1. alpha-alumina (space group R-3c), complex formed by aluminum-site carbon and aluminum-site silicon: r²SCAN (remark: the host may rearrange around C_Al(-2)) binding energy (positive if they attract) (C_Al(-2) + Si_Al(+1) → C_Al–Si_Al(-1)) 1.64 eV
2. IrRu3O8 (space group Immm): r²SCAN density 8.260 g/cm³, mean distance to the nearest neighbour 1.940 Å, lattice constant a 6.247 Å, lattice constant b 6.334 Å, lattice constant c 6.335 Å, mean distance from Ru to its 6 nearest neighbours 1.969 Å